{"formula": "ZnAu2Y2La", "sg": "I4mm, #107", "xc": "DFT (r2SCAN)", "density [g cm⁻³]": 8.883, "average nearest-neighbor distance [angstrom]": 3.113, "a-axis length [angstrom]": 5.168, "unit-cell parameter c [angstrom]": 21.72, "average distance from Y to its 8 nearest neighbors [angstrom]": 3.135, "average distance from La to its 8 nearest neighbors [angstrom]": 3.199}
{"formula": "RuCsO2", "sg": "Cmcm, #63", "xc": "DFT (r2SCAN)", "density [g cm⁻³]": 4.49, "decomposition energy (negative if stable) [meV per atom]": 91, "cohesion energy [eV atom⁻¹]": 4.39}
{"formula": "Au2La", "sg": "P6/mmm, #191", "xc": "DFT (r2SCAN)", "density [g cm⁻³]": 12.14, "cohesion energy [eV atom⁻¹]": 4.48, "D(EF) [per eV per atom]": 0.722}
{"formula": "a-(SiO2)0.571(Al2O3)0.214(P2O5)0.214", "xc": "r2SCAN+rVV10", "remark": "a learned potential made the glass", "density [g cm⁻³]": 2.47}
{"formula": "ZnCl2 (zinc dichloride)", "sg": "Ibam, #72", "xc": "r2SCAN+rVV10", "density [g cm⁻³]": 3.00, "decomposition energy (negative if stable) [meV per atom]": 45, "cohesion energy [eV atom⁻¹]": 2.81, "expt.": "ZnCl2 (phase not stated): cohesive energy = 188.6 kcal/mol; ZnCl2 (tetragonal): density = 2.907 g/cm³"}
{"formula": "amorphous As22Si7Te71", "xc": "a learned potential", "density [g cm⁻³]": 5.324, "atomic number density [atoms/nm³]": 29.404, "average coordination number": 2.562}
{"formula": "Mg3O2Se", "sg": "I4/mmm, #139", "xc": "r2SCAN+rVV10", "density [g cm⁻³]": 3.70, "decomposition energy (negative if stable) [meV per atom]": 87, "cohesion energy [eV atom⁻¹]": 4.73}
{"formula": "a-Si24Te10Se13S53", "xc": "r2SCAN+rVV10", "remark": "a learned potential made the glass", "density [g cm⁻³]": 2.640, "modulus of elasticity [GPa]": 12.347, "average coordination number": 2.500, "mean bond distance [angstrom]": 2.216, "formation energy E_f [eV atom⁻¹]": -0.413}
{"formula": "a-(SiO2)0.563(La2O3)0.198(SrO)0.24", "xc": "a learned potential", "density [g cm⁻³]": 4.300, "atomic number density [atoms/nm³]": 66.417, "average coordination number of the cations": 5.698}
{"formula": "a-Ga21Te79", "xc": "r2SCAN+rVV10", "remark": "a learned potential made the glass", "density [g cm⁻³]": 5.510, "modulus of elasticity [GPa]": 22.0, "average coordination number": 2.75, "mean bond distance [angstrom]": 2.730, "formation energy E_f [eV atom⁻¹]": -0.101}
{"formula": "ordered Ge0.25Si0.75O2", "sg": "Cc, #9", "xc": "DFT (r2SCAN)", "density [g cm⁻³]": 3.33, "decomposition energy (negative if stable) [meV per atom]": 40, "cohesion energy [eV atom⁻¹]": 6.03}
{"formula": "In2Mn3Cr3", "sg": "P-4m2, #115", "xc": "DFT (r2SCAN)", "density [g cm⁻³]": 6.86, "decomposition energy (negative if stable) [meV per atom]": 45, "cohesion energy [eV atom⁻¹]": 3.10, "D(EF) [per eV per atom]": 0.44}
{"formula": "Co5V3TiScLi3Ge5", "sg": "Cm, #8", "xc": "optB86b-vdW", "density [g cm⁻³]": 6.67, "decomposition energy (negative if stable) [meV per atom]": 22}
{"formula": "Co55Fe31B14 metallic glass", "xc": "DFT (r2SCAN)", "remark": "a learned potential made the glass", "density [g cm⁻³]": 8.11}
{"formula": "In3Lu5", "sg": "P63/mcm, #193", "xc": "DFT (r2SCAN)", "density [g cm⁻³]": 9.36, "decomposition energy (negative if stable) [meV per atom]": 6, "cohesion energy [eV atom⁻¹]": 4.04, "D(EF) [per eV per atom]": 1.02}
{"formula": "V16N", "sg": "P4/mmm, #123", "case": "non-spin-polarized", "xc": "DFT (r2SCAN)", "density [g cm⁻³]": 6.28, "cohesion energy [eV atom⁻¹]": 4.84, "D(EF) [per eV per atom]": 1.348}